Calculated properties

Mn11O16Zn in C222; r2SCAN+U; elastic stiffness constant C44: 58.3 GPa; elastic stiffness constant C55: 96.4 GPa; elastic stiffness constant C66: 55.0 GPa
TiFeRuSi in F-43m; DFT-r2SCAN; elastic stiffness constant C11: 472 GPa; elastic stiffness constant C12: 145 GPa; elastic stiffness constant C44: 139 GPa
Co2Ga5Ti in I4/mmm; DFT-r2SCAN; elastic stiffness constant C11: 226 GPa; elastic stiffness constant C12: 75.0 GPa; elastic stiffness constant C13: 95.9 GPa; elastic stiffness constant C33: 214 GPa; elastic stiffness constant C44: 80.2 GPa; elastic stiffness constant C66: 91.8 GPa
CsH4O5Sb in P-1; DFT-r2SCAN; elastic stiffness constant C45: 0.8 GPa; elastic stiffness constant C46: -1.0 GPa; elastic stiffness constant C56: 2.1 GPa